Calculated properties

HfSiNO glass (atomic ratio Hf:Si:N:O = 18.2:18.2:18.2:45.5), Ag interstitial, site-averaged | DFT-HSE06 (remark: this method missed its lab check in oxides; a learned potential made the glass; only 2 of 6 sites gave a value) | vertical trap depth below the conduction band edge for q = +2 → +3 5.32 eV | vertical trap level above the valence band edge for q = +2 → +1 1.75 eV | vertical trap depth below the conduction band edge for q = +2 → +1 2.47 eV